First-principles data

Ag2 Ba1 Ge1 S4 (I4̄2m) by hybrid DFT (HSE06) → calculated VBM–CBM gap 1.64 eV [experiment: band gap = 2.12 eV (tetragonal)]